Calculated properties

- C6H8O4 (P1), +3.6% biaxial strain in the (010) plane: HSE06+D3 (remark: doubtful) effective mass of electrons 2.95 mₑ